| Compound | Space group | Theory | Result |
|---|---|---|---|
| Ti2NbCo3 | Imma | GGA-PBEsol | unit cell volume (24 atoms) 308.6 Å³ |
| Ta₇Ni₆ | R-3m | r²SCAN | unit cell volume (hexagonal axes, Z = 3) 555.7 Å³ |
| Cs2KH3 | P4/mmm | r2SCAN+rVV10 | unit cell volume 145.3 Å³; number of atoms in the cell 6 |
| AgAlSiTeSe₃ | P1 | GGA-PBEsol | unit cell volume (Z = 1) 176.8 Å³; volume per atom 25.26 Å³ |